Simulation summary

DFT (PBE) gives LaB8 [R-3m, no. 166] a conventional cell volume (hexagonal axes, 27 atoms) of 229.2 Å³. DFT (PBEsol) gives Zn3BeS4 [P-43m, no. 215] a conventional cell volume (Z = 1) of 142.9 Å³ and a volume per atom of 17.87 Å³.